Computed values

[DFT-r2SCAN] Mn2CoGe (I-4m2): total magnetic moment = 1.0 μB per formula unit
[PBE+U] Mn3TlO4 (Fm-3m) (remark: another spin order may be lower): total magnetic moment = 12.18 μB per formula unit
[DFT-r2SCAN] SrSc2O4 (Pnma): total magnetic moment = 0.00 μB per formula unit
[DFT-PBEsol] Mn2Fe2PdNi (P2/m) (remark: doubtful): total magnetic moment = 0.12 μB per formula unit